First-principles data

Formula, Space group, Theory, Result
copper scandium iodide CuSc6I10, "P-1, #2", r2SCAN+rVV10, electric field gradient V_zz at Cu -0.48 ×10²¹ V/m²; EFG asymmetry parameter η at the Cu site 0.99; abs(C_Q) for Cu 2.54 MHz; frequency of the uppermost Cu NQR line 1.46 MHz
ScPd3 intermetallic, "P6_3/mmc, #194", r²SCAN, electric field gradient V_zz at Sc -0.47 ×10²¹ V/m²; EFG asymmetry parameter η at the Sc site 0.00; abs(C_Q) for Sc 2.50 MHz; frequency of the uppermost Sc NQR line 0.536 MHz; electric field gradient V_zz at Pd -4.97 ×10²¹ V/m²; EFG asymmetry parameter η at the Pd site 0.34
ZrTiCo intermetallic, "P4/nmm, #129", r²SCAN, electric field gradient V_zz at Zr 4.33 ×10²¹ V/m²; EFG asymmetry parameter η at the Zr site 0.00; abs(C_Q) for Zr 18.4 MHz; frequency of the uppermost Zr NQR line 5.53 MHz; electric field gradient V_zz at Ti 1.13 ×10²¹ V/m²; EFG asymmetry parameter η at the Ti site 0.00
lithium copper manganese oxide LiCuMn2O6, "Cm, #8", r2SCAN+U, electric field gradient V_zz at Li -0.092 ×10²¹ V/m²; EFG asymmetry parameter η at the Li site 0.84; abs(C_Q) for Li 0.089 MHz; frequency of the uppermost Li NQR line 0.049 MHz; electric field gradient V_zz at Cu -14.8 ×10²¹ V/m²; EFG asymmetry parameter η at the Cu site 0.28